Computed values

Crystal	Space group	System	Functional	Remark	Result
rocksaline MoMgN2	-	positive charge carriers (holes)	PBEsol on HSE06 bands	-	ħω_max 96 meV
ZrSnTe4	P2/m	-	rev-vdW-DF2	-	lowest zone-centre optic mode frequency (negative when imaginary) 26.45 1/cm
MgTi4AlN2	P-6m2	-	DFT (r2SCAN)	-	volume-normalized absorption cross section of a small nanosphere in water (400–700 nm) 16 μm²/μm³; volume-normalized absorption cross section of a small nanosphere in water (700–1350 nm) 6.3 μm²/μm³
Cu4Pd15Sc	P4/mmm	-	DFT (r2SCAN)	-	real part of the dielectric function at 633 nm -9.8; imaginary part of the dielectric constant at a wavelength of 633 nm 20
AlFe5Si4	P4/mmm	-	r2SCAN+DMFT at 600 K with a fixed double counting	-	magnetic-ion contribution to the states at the poorer edge of the DMFT gap (0 if there is no gap or a wide band sets it) 0.00 %
β-pearl ash	-	-	DFT (r2SCAN)	-	hole effective mass along the a axis 4.0 m_0; effective hole mass parallel to b 4.7 m_0
rocksalt zirconium mononitride	-	-1.6% biaxial strain in the (111) plane	AM05	doubtful	E(ε) − E(0) 8.095 meV per atom
Ta2VRh5	Pbam	-	DFT (r2SCAN)	-	average net Bader charge per Ta atom 1.45 e; average net Bader charge per V atom 1.10 e; average net Bader charge per Rh atom -0.80 e
NiCu2Al	I4/mmm	-	EAM (force field)	doubtful: it relaxed to a cell whose proportions differ from the given one's by over 8%	volume 12.9 Å³ per atom
Ga3PdU2	Cm	-	DFT (r2SCAN)	-	net spin moment 0.00 Bohr magnetons per atom
R-3c LaAlO3(01-12) grown on P2/c GdTaO4(001)	-	-	r2SCAN+rVV10	-	shortest distance across the interface 2.15 Å
Ca2Al2Hf2O9	Pbcn	F on O's site, site 8d at 0.01 0.23 0.93	r2SCAN with HSE06 band edges	further charges may be stable	zero-phonon line (ZPL) for hole capture at q = 0 5.60 eV; Franck-Condon shift dFC for capture of a hole by a center of charge 0 1.30 eV; average phonon energy for hole capture in charge state 0 68 meV; lower bound on the HR factor for hole capture at charge 0 19.2; classical activation energy for non-radiative capture of a hole by the defect with charge 0 3.57 eV; luminescence band maximum for radiative capture of a hole by the defect with charge 0 4.30 eV
NaLi2VS4	I-42m	-	r2SCAN shifted to the HSE06 gap	-	refractive index at 589 nm (E ⊥ c) 2.56; c-axis refractive index at 589 nm 2.60
Pu3FeBa4O12	P-1	-	r2SCAN+U	-	magnetic polarization J 0.51 T
Zn2SnSe4	I-4	-	r2SCAN and r2SCAN+rVV10	-	ordinary index of refraction no (E ⊥ c) 2.688; refractive index nc (E ∥ c) 2.699
SnCuAsSb	R3m	-	DFT (PBEsol)	-	bulk modulus B 55 GPa
CoCs2O3	Cmce	-	r2SCAN+U	-	me* along a 4.8 m_0
SrPbU2O8	R-3m	-	DFT (r2SCAN)	-	density-of-states mass of conduction electrons 14 m_0; Nc at 300 K 1.3e+21 per cm³; energy separation to the next conduction band 0.00 eV; mh* 1.8 m_0; hole density-of-states effective mass 4.0 m_0; valence-band effective DOS at 300 K 2e+20 per cm³
CsCmW2O8	C2/c	-	r2SCAN shifted to the HSE06 gap	-	threshold energy for direct absorption of 1 per micrometer 5.06 eV; calculated absorption threshold measured from the band-gap energy 0.02 eV; threshold energy for direct absorption of 10 per micrometer 5.32 eV; α_direct at λ = 589 nm 0.00 per μm; ideal solar cell efficiency for a 0.5 μm thick absorber with direct absorption only 0.0 %
Sn6Ru4Y	I-42m	(001)-oriented surface, 4.9 Å film	DFT (r2SCAN)	-	average nearest-neighbor distance ⟨dNN⟩ 2.775 Å; film thickness t from the outermost nuclear positions 3.783 Å; minimum atomic pair distance r_min 2.703 Å
SnSb4As3	P-3m1	-	DFT (r2SCAN)	-	current spin polarization (I_maj − I_min)/(I_maj + I_min) 0.00 %; lowest intraband plasma frequency over all polarization directions 1.76 eV; largest principal value of the plasma frequency tensor 1.85 eV; resistivity–MFP product 94.7 10⁻¹⁶ Ω m²; ρλ along the best axis 89.7 10⁻¹⁶ Ω m²; ρλ along the worst axis 97.4 10⁻¹⁶ Ω m²
MnSbSe	P2_1/c	-	DFT (r2SCAN)	-	EFG tensor eigenvalue Vzz for Mn 0.81 ×10²¹ V/m²; asymmetry parameter of the electric field gradient at Mn 0.71; modulus of the manganese nuclear quadrupole coupling e²Qq/h 6.46 MHz; Mn NQR frequency ν_NQR (highest line) 1.79 MHz; EFG tensor eigenvalue Vzz for Sb 46.3 ×10²¹ V/m²; asymmetry parameter of the electric field gradient at Sb 0.22
spinel cobalt(II) chromite	-	at 600 K	r2SCAN+U	-	frequency at 50% cumulative lattice thermal conductivity for 100 nm grains 125 1/cm; frequency at 90% cumulative lattice thermal conductivity for 100 nm grains 290 1/cm
CoMnTiGe	F-43m	-	DFT (r2SCAN)	-	single-crystal elastic constant C11 395 GPa; single-crystal elastic constant C12 135 GPa; single-crystal elastic constant C44 136 GPa
Rh4Pu2Li3	P-3m1	-	DFT (r2SCAN)	-	enthalpy of formation -0.45 eV atom⁻¹
Na4NpO4(OH)3·2H2O	P-1	-	r2SCAN shifted to the HSE06 gap	-	refractive index at 28° from [001] at a wavelength of 589 nm 1.56; refractive index for 589 nm light polarised at an angle of 57° to the b-axis 1.72; refractive index for 589 nm light polarised at an angle of 28° to the a-axis 1.73
Mo8W2Nb	C2/m	-	DFT (r2SCAN)	-	volume 15.9 Å³ per atom
Rh3Ni2Y	P6/mmm	-	DFT (r2SCAN)	-	volume 15.3 Å³ per atom
ZnMg2Si2	P-1	-	DFT (r2SCAN)	-	electronic density of states at the Fermi level N(EF) 0.18 per eV per atom
LuCaNaH6	P-6	-0.8% biaxial strain in the (11-20) plane	BEEF-vdW	-	me* 1.09 m_0
Al5W	P6_322	(10-10)-oriented surface, outermost layer half a layer of Al, subsurface WAl3	DFT (r2SCAN)	-	E_vac − EF 4.26 eV
Ba4GdPt3O12	C2/m	-	DFT (r2SCAN)	-	EFG tensor eigenvalue Vzz for Gd -4.01 ×10²¹ V/m²; asymmetry parameter of the electric field gradient at Gd 0.16; modulus of the gadolinium nuclear quadrupole coupling e²Qq/h 123 MHz; Gd NQR frequency ν_NQR (highest line) 61.8 MHz